Computed values

Q: What does r²SCAN+rVV10 give for Sr2P2Se6 [R-3, no. 148]?
A: The splitting of the top two valence bands is 0.30 eV.